When monoclinic C<sub>28</sub>H<sub>14</sub>O<sub>6</sub> (P2<sub>1</sub>/c) (under 4 GPa) is calculated with DFT-LDA, the electron band mass is 1.75 m₀.